SnAl2Au2 (P-3m1, No. 164) | r²SCAN | unit cell volume (5 atoms): 102.1 Å³
ZnCuCsTe2 (Cmme, No. 67) | r2SCAN+rVV10 | unit cell volume: 646.2 Å³ | number of formula units Z: 4
CoPd3 (P63/mmc) | r²SCAN | unit cell volume: 113.7 Å³ | number of formula units Z: 2 | volume per atom: 14.22 Å³
FeCo2NiB4 (Pm) | PET-OMat-S (machine-learned potential) | unit cell volume (Z = 1): 62.65 Å³
In2HgS4 (Fd-3m, No. 227) | r2SCAN+rVV10 | unit cell volume: 1293 Å³ | number of formula units Z: 8 | volume per atom: 23.09 Å³
CuScSi2As4 (I-4, No. 82) | r²SCAN | unit cell volume (16 atoms): 357.0 Å³
Na2AgMnF6 (Fm-3m) | MACE-MPA-0 (machine-learned potential) | unit cell volume (40 atoms): 630.4 Å³
AuCoLa2C (P4/mmm, No. 123) | PET-OMat-S (machine-learned potential) | unit cell volume: 105.4 Å³ | number of atoms in the cell: 5
AgZnCa4 (I422, No. 97) | r2SCAN+rVV10 | unit cell volume: 367.1 Å³ | number of atoms in the cell: 12 | volume per atom: 30.59 Å³
AlLiGe (P4/nmm, No. 129) | PET-OMat-S (machine-learned potential) | unit cell volume: 110.5 Å³ | number of formula units Z: 2 | volume per atom: 18.42 Å³
Si4C3Sn (Pm, No. 6) | GFN1-xTB (tight binding) | unit cell volume (Z = 1): 109.2 Å³
TiPt3TeSe7 (Cm, No. 8) | r2SCAN+D3(BJ) | unit cell volume: 543.2 Å³ | number of atoms in the cell: 24